crystal & space group & system & theory & remark & result \\
\hline
orthorhombic Cl₃F₆HOPSb & Pnma, #62 & - & diffusion Monte Carlo on cohesion (with LDA's fixed nodes, against r2SCAN+rVV10) & - & change in cohesive energy on going from DFT to diffusion QMC -0.13 eV atom⁻¹ \\
TiNiGa & P-62m & - & r2SCAN, intrinsic part, bands filled at 300 K & without its moments & SHC for spin along the spin-current direction (r2SCAN) 28 ħ/e S/cm; intrinsic spin Hall conductivity calculated with r²SCAN 3 ħ/e S/cm \\
Mo₂C(101)/t-HfO₂(101) & - & - & r2SCAN+rVV10 & this method failed a lab check: work of separation & ideal work of separation (W_sep) 1.88 J m⁻² \\
trigonal In₂N₆Sc₃Y & P3m1, #156 & +4.5% biaxial strain parallel to (101̄0) & PET-OMat-S (machine-learned potential) & - & volume per atom 13 A^3/atom \\
tetragonal ordered AlZr₀.₅Ti₀.₅ & P4mm, #99 & - & HSE06 & - & ΔHf -0.2 eV atom⁻¹ \\
tetragonal Al₈Fe₄Hf & I4/mmm, #139 & - & PBEsol & - & current-weighted electron mean free path at 300 K 12 nm; transport spin polarization P (majority minus minority) 46 % \\
monoclinic ordered MgCdHf₀.₅Ti₀.₅Pd₂ & C2/m, #12 & - & r2SCAN & - & decomposition energy (negative if stable) 37 meV/atom; density of states at the Fermi level 0.34 per eV per atom \\
tetragonal Ag₅Cl₈Cu & I4̄, #82 & - & r2SCAN+U+rVV10 & - & avg. Bader charge (Ag) 0.68 e; avg. Bader charge (Cu) 0.97 e; avg. Bader charge (Cl) -0.55 e \\
jacutingaite (HgPt₂Se₃) & - & - & r2SCAN & - & mean Hg Bader volume 23.6 Å³; mean Pt Bader volume 19.0 Å³; mean Se Bader volume 22.5 Å³ \\
monoclinic C₁₀H₁₁MnO₃ & P2₁/m, #11 & - & HSE06 & - & computed E_gap 5.0 eV \\
monoclinic Cu₃F₂S₂ & P2₁/c, #14 & - & r2SCAN & - & mean Cu Bader volume 12.2 Å³; mean S Bader volume 22.4 Å³; mean F Bader volume 13.5 Å³ \\
tetragonal Ag₉NiTa₂ & P4/mmm, #123 & - & SevenNet-0 (machine-learned potential) & doubtful: it relaxed to a cell whose proportions differ from the given one's by over 8% & volume per atom 18 A^3/atom \\
tetragonal CsHgNaO₂ & I4mm, #107 & - & B3LYP & - & computed smallest direct gap 3.508 eV \\
rhombohedral ordered Ga₀.₅Al₀.₅Sb & R3m, #160 & - & r2SCAN & - & largest eigenvalue of κ_lat (r2SCAN, phonon BTE, T = 300 K) 42.01 W/mK \\
orthorhombic Ag₄Pr₃Sn₄ & Immm, #71 & - & r2SCAN & - & plasma energy 2.88 eV; RMS Fermi velocity 6.25 ×10⁵ m/s; interconnect figure of merit ρλ 39.3 ×10⁻¹⁶ Ω m²; lowest plasma frequency ωp 2.16 eV; plasma frequency along the direction where it is highest 3.57 eV; ρλ along the most favorable axis 27.2 ×10⁻¹⁶ Ω m² \\
rhombohedral La₈NP₃Se₄ & R3̄m, #166 & - & r2SCAN+rVV10 & - & EFG tensor eigenvalue Vzz for P -0.40 ×10²¹ V/m²; P quadrupolar asymmetry parameter ηQ 0.99; EFG tensor eigenvalue Vzz for N 0.27 ×10²¹ V/m²; N quadrupolar asymmetry parameter ηQ 0.00; N NQCC (absolute value) 0.135 MHz; highest pure quadrupole resonance frequency of nitrogen 0.101 MHz \\
tetragonal CuN₃ & I4₁/amd, #141 & electrons in the conduction band & r2SCAN + SOC & The undoped crystal's own electrons and holes change the coefficient by 10 μV/K or more up to 10¹⁸ per cm³ at 900 K, and the second set's often at heavier doping and lower temperature too. Those values hang on the gap, and on giving electrons and holes the same relaxation time. r2SCAN usually makes a gap too narrow. HSE06 gives these bands a gap of 2.03 eV & peak τ-scaled power factor σS²/τ at 300 K 14 ×10¹⁰ W/(m K² s); peak τ-scaled power factor σS²/τ at 600 K 35 ×10¹⁰ W/(m K² s); peak τ-scaled power factor σS²/τ at 900 K 50 ×10¹⁰ W/(m K² s) \\
rhombohedral Au₂SbSe & R3̄m, #166 & - & r2SCAN & - & mean Au Bader volume 22.1 Å³; mean Sb Bader volume 21.0 Å³; mean Se Bader volume 21.6 Å³ \\
triclinic AgCaCuF₆ & P1̄, #2 & - & r2SCAN+U & - & Ag 4d PDOS per atom integrated over occupied states 9.3; normalized first moment of the occupied Ag 4d projected density of states about the VBM -2.14 eV; Cu 3d PDOS per atom integrated over occupied states 9.1; normalized first moment of the occupied Cu 3d projected density of states about the VBM -3.00 eV; F 2p PDOS per atom integrated over occupied states 5.7; normalized first moment of the occupied F 2p projected density of states about the VBM -2.94 eV \\
FrAmF6 & R-3 & - & r2SCAN & - & ΔHf -3.1 eV atom⁻¹ \\
monoclinic KO₄PuSr & Cm, #8 & - & r2SCAN & - & energy above the hull (EAH) 40 meV/atom; atomization energy per atom 5.31 eV atom⁻¹; ρ_calc 6.06 g/cm3; formation energy with SOC -2.895 eV atom⁻¹ \\
rhombohedral InO₃Sc & R3̄, #148 & - & Boltzmann equation in the hybrid HSE06 & - & off-diagonal fraction κOD/κL at 300 K from phonon Boltzmann transport at the HSE06 level 3.19 %; highest-to-lowest directional ratio of lattice thermal conductivity κl at 300 K obtained by solving the BTE with HSE06 1.03; min. principal κL (300 K, BTE, HSE06) 10.74 W/mK; average phonon linewidth-to-frequency ratio at 300 K from the Boltzmann transport equation with HSE06 1.80 %; HSE06 lattice thermal conductivity κ_lat at 300 K, averaged over x, y and z 10.96 W/mK \\
tetragonal As₃GaPt₄Sr₂ & P4̄m2, #115 & - & r2SCAN & - & L* 76; CIELAB a* (+ red, − green) -1; colour coordinate b* 11; CIELAB chroma C* 11 \\
trigonal Ba₃N₈O₆P₆(0001) surface & P3̄, #147 & top layer a half layer of Ba, then Ba and 3 O, from the bulk band edges & r2SCAN & - & surface IP 3.2 eV \\
Ag3PdF6 & Fmmm & - & r2SCAN & - & volume per atom 15 A^3/atom \\
Al₂SiO₅ glass & - & P-on-Si substitution & HSE06 & this method missed its lab check; a learned potential made the glass; HSE06 spreads holes too much in silica; often inside a band & standard deviation over sites of the vertical charge transition level above the VBM, charge 0 to -1 0.52 eV \\
monoclinic Se & P2₁, #4 & - & rVV10 & - & wavenumber of the lowest-lying optical phonon at the Brillouin zone centre (negative if imaginary) 49.88 cm^-1 \\
tetragonal Al₃Mg₂Na₃S₁₀Zn₂ & I4̄2d, #122 & - & r2SCAN & - & ΔHf -1.3 eV atom⁻¹ \\
tetragonal Cu₂Ni & I4/mmm, #139 & under uniaxial strain of -2.4% in the [110] direction, other dimensions fixed & HSE06 & - & wavenumber of the lowest-lying optical phonon at the Brillouin zone centre (negative if imaginary) 148.6 cm^-1 \\
triclinic ordered Al₀.₇₅Ga₀.₂₅O & P1, #1 & under uniaxial strain of +2.4% in the [001] direction, other dimensions fixed & PBEsol & - & static εr 7 \\
triclinic BrCl₃CuGa & P1, #1 & temperature: 300 K & r2SCAN+rVV10 & - & frequency below which phonons contribute 50% of κL in 100 nm grains 29 cm^-1; frequency below which phonons contribute 90% of κL in 100 nm grains 46 cm^-1 \\
bromellite (BeO) & - & complex formed by a B-on-Be substitution and a B-on-Be substitution & PBE0 & - & trap level Et − Ev (2+/0) 6.46 eV; acceptor ionization energy (0/-) 7.89 eV; trap level Et − Ev (-/2-) 8.18 eV \\